Simulation summary

Crystal  Space group  System  Theory  Maximum spin magnetic moment on a single atom [μ_B]
Na2MnCl4  Pbam  (010) surface, 6.0 Å film  DFT-PBE  4.463